First-principles data

* orthorhombic Sr2CaAlGe2 [Ibam, No. 72]: r2SCAN meta-GGA ρ × λ (worst axis) 74.5 ×10⁻¹⁶ Ω m², spin polarization of the current 31 %